| Formula | Space group | Functional | Result |
|---|---|---|---|
| Ag5 Cu2 La4 | P2/m, monoclinic | r2SCAN | elastic constant (C46) 3.0 GPa |
| C22H16Cd2N6O8 | P-1, triclinic | r2SCAN+rVV10 | elastic constant (C44) 6.2 GPa; elastic constant (C55) 25.7 GPa; elastic constant (C66) 7.8 GPa; elastic constant (C14) -2.1 GPa; elastic constant (C15) -1.5 GPa; elastic constant (C16) -1.7 GPa |
| Au2SeBr3 | P-1 | r2SCAN+rVV10 | elastic constant (C44) 7.5 GPa; elastic constant (C55) 11.5 GPa; elastic constant (C66) 14.5 GPa; elastic constant (C14) -1.5 GPa; elastic constant (C15) 4.5 GPa; elastic constant (C16) -10.5 GPa |
| C16H8Cl2N2O2S2 | P-1, triclinic | r2SCAN+rVV10 | elastic constant (C44) 15.3 GPa; elastic constant (C55) 13.3 GPa; elastic constant (C66) 14.4 GPa; elastic constant (C14) -5.6 GPa; elastic constant (C15) -4.6 GPa; elastic constant (C16) 5.2 GPa |
| Co1 Ga1 Pr1 | Pnma, orthorhombic | r2SCAN | elastic constant (C11) 134 GPa; elastic constant (C12) 31.4 GPa; elastic constant (C13) 47.3 GPa; elastic constant (C22) 140 GPa; elastic constant (C23) 44.9 GPa; elastic constant (C33) 105 GPa |
| Nb1 S4 Ti1 | P2/m, monoclinic | r2SCAN+rVV10 | elastic constant (C44) 6.0 GPa; elastic constant (C55) 5.2 GPa; elastic constant (C66) 63.7 GPa; elastic constant (C15) 0.8 GPa; elastic constant (C25) -0.7 GPa; elastic constant (C35) 0.1 GPa |
| C12H9BrClN3O3 | Cc, monoclinic | r2SCAN+rVV10 | elastic constant (C46) 3.8 GPa |
| Sb1 Se6 Ti2 | C2/m, monoclinic | r2SCAN+rVV10 | elastic constant (C11) 44.1 GPa; elastic constant (C12) 21.7 GPa; elastic constant (C13) 33.5 GPa; elastic constant (C22) 105 GPa; elastic constant (C23) 22.3 GPa; elastic constant (C33) 59.0 GPa |
| Cs1 O12 P3 Th2 | C2/c, monoclinic | r2SCAN | elastic constant (C46) 4.3 GPa |
| V2Pd5Pt5 | C2/m | r2SCAN | elastic constant (C46) -1.5 GPa |
| Ca2 Ga4 Y1 | Immm, orthorhombic | r2SCAN | elastic constant (C44) 46.6 GPa; elastic constant (C55) 33.2 GPa; elastic constant (C66) 46.6 GPa |
| Ca2 Pt1 Zn2 | C2/c, monoclinic | r2SCAN | elastic constant (C46) 6.6 GPa |